Simulation summary

Formula; Symmetry; Theory; Remark; Result; experiment
CrV5O12; #5; r²SCAN+U; -; "hull distance 59 meV per atom; calculated density 3.54 g/cc"; -
Zr2CuAuIn2; #6; DFT (r2SCAN); -; "hull distance 16 meV per atom; E_coh per atom 4.38 eV atom⁻¹; calculated density 8.75 g/cc; DFT+SOC formation energy -0.484 eV atom⁻¹"; -
NiSnF6·6H2O; #148; r²SCAN+U+rVV10; -; "hull distance 0.0 meV per atom; calculated density 2.53 g/cc; DFT+SOC formation energy -1.570 eV atom⁻¹"; -
CoSnF4; #5; r²SCAN+U; -; "hull distance 48 meV per atom; calculated density 4.81 g/cc; DFT+SOC formation energy -2.338 eV atom⁻¹"; -
C3H7MgNO7; #19; r²SCAN+rVV10; -; "hull distance 219 meV per atom; E_coh per atom 4.53 eV atom⁻¹; calculated density 1.73 g/cc"; -
Ba12Ag2Au5; C2/m; DFT (r2SCAN); -; "hull distance 55 meV per atom; E_coh per atom 2.93 eV atom⁻¹; calculated density 5.46 g/cc; DFT+SOC formation energy -0.442 eV atom⁻¹"; -
ZnSeO4; #82; DFT (r2SCAN); -; "hull distance 27 meV per atom; E_coh per atom 3.57 eV atom⁻¹; calculated density 3.45 g/cc"; -
NaCuCd2F8; #65; DFT (r2SCAN); -; "hull distance 33 meV per atom; E_coh per atom 3.47 eV atom⁻¹; calculated density 4.69 g/cc"; -
Co2PaReO8; #65; r²SCAN+U; -; "hull distance 48 meV per atom; calculated density 7.75 g/cc; DFT+SOC formation energy -2.236 eV atom⁻¹"; -
RbGdMo2O8; P-3m1; DFT (r2SCAN); -; "hull distance 38 meV per atom; E_coh per atom 5.81 eV atom⁻¹; calculated density 3.85 g/cc"; -
Cs2PbZnCl6; #225; r²SCAN+rVV10; -; "hull distance 34 meV per atom; E_coh per atom 3.26 eV atom⁻¹; calculated density 4.25 g/cc; DFT+SOC formation energy -1.804 eV atom⁻¹"; -
Cs2InSb; #38; r²SCAN+rVV10; -; "hull distance 86 meV per atom; E_coh per atom 2.23 eV atom⁻¹; calculated density 4.35 g/cc; DFT+SOC formation energy -0.481 eV atom⁻¹"; -
KY(TeO3)2; #62; DFT (r2SCAN); -; "hull distance 0.0 meV per atom; E_coh per atom 4.69 eV atom⁻¹; calculated density 4.52 g/cc; DFT+SOC formation energy -2.029 eV atom⁻¹"; -
Y2(CN2)3; #12; DFT (r2SCAN); -; "hull distance 0.0 meV per atom; E_coh per atom 6.37 eV atom⁻¹; calculated density 3.53 g/cc"; -
RbNa2LiH4; #63; DFT (r2SCAN); -; "hull distance 20 meV per atom; E_coh per atom 2.03 eV atom⁻¹; calculated density 1.90 g/cc"; -
NaMnZr2F11; C2/m; r²SCAN+U; -; "hull distance 1 meV per atom; calculated density 3.52 g/cc"; -
Rb4PaO5; #79; DFT (r2SCAN); -; "hull distance 84 meV per atom; E_coh per atom 4.60 eV atom⁻¹; calculated density 5.09 g/cc; DFT+SOC formation energy -2.282 eV atom⁻¹"; -
Rb3K3MgBr8; #166; r²SCAN+rVV10; -; "hull distance 33 meV per atom; E_coh per atom 3.17 eV atom⁻¹; calculated density 3.01 g/cc"; -
Fr2KTaPo4; #121; r²SCAN+rVV10; One compound that might be among its lowest competing phases, Ta21Po13 (structure by analogy, space group P6mm, with 136 atoms in its primitive cell), went uncalculated, so the energy above the hull may be too low; hull distance 24 meV per atom; -
Ga2Te5; #36; r²SCAN+rVV10; -; "hull distance 8 meV per atom; E_coh per atom 2.93 eV atom⁻¹; calculated density 5.70 g/cc; DFT+SOC formation energy -0.274 eV atom⁻¹"; Ga2Te5 (tetragonal, I4/m): density 5.85 g/cm³
TlBiO2; #15; r²SCAN+rVV10; -; "hull distance 31 meV per atom; E_coh per atom 3.73 eV atom⁻¹; calculated density 9.05 g/cc; DFT+SOC formation energy -0.954 eV atom⁻¹"; -
MgMnV2O6; #8; r²SCAN+U; -; "hull distance 36 meV per atom; calculated density 3.20 g/cc"; -
Na2NiSeS; Cmc21; DFT (r2SCAN); -; "hull distance 36 meV per atom; E_coh per atom 3.38 eV atom⁻¹; calculated density 3.61 g/cc"; -
C12H15NO6; #4; r²SCAN+rVV10; -; "hull distance 304 meV per atom; E_coh per atom 4.70 eV atom⁻¹; calculated density 1.47 g/cc"; -
InAlCl6; #5; r²SCAN+rVV10; -; "hull distance 9 meV per atom; E_coh per atom 3.43 eV atom⁻¹; calculated density 3.04 g/cc"; -
RbBaPdF6; #74; DFT (r2SCAN); -; "hull distance 45 meV per atom; E_coh per atom 4.11 eV atom⁻¹; calculated density 4.28 g/cc"; -
RhSb2; #14; DFT (r2SCAN); -; "hull distance 0.0 meV per atom; E_coh per atom 4.01 eV atom⁻¹; calculated density 8.65 g/cc; DFT+SOC formation energy -0.500 eV atom⁻¹"; density 8.85 g/cm³
Pr3NbO4Cl6; #176; DFT (r2SCAN); 4f levels left out; "hull distance 9 meV per atom; calculated density 4.64 g/cc"; -
Y2SiO5; #62; DFT (r2SCAN); -; "hull distance 80 meV per atom; E_coh per atom 6.96 eV atom⁻¹; calculated density 4.80 g/cc"; Y2SiO5 (phase not stated): density 4.44 g/cm³
NaSr2BiS4; #74; r²SCAN+rVV10; -; "hull distance 46 meV per atom; E_coh per atom 4.13 eV atom⁻¹; calculated density 4.42 g/cc; DFT+SOC formation energy -1.600 eV atom⁻¹"; -
defect chalcopyrite HgIn2Se4; -; r²SCAN+rVV10; -; "hull distance 0.0 meV per atom; E_coh per atom 2.98 eV atom⁻¹; calculated density 6.20 g/cc; DFT+SOC formation energy -0.580 eV atom⁻¹"; density 6.3 g/cm³ (defect chalcopyrite)
Ba8SbP3I4; R-3m; r²SCAN+rVV10; -; "hull distance 11 meV per atom; E_coh per atom 4.01 eV atom⁻¹; calculated density 4.58 g/cc; DFT+SOC formation energy -1.683 eV atom⁻¹"; -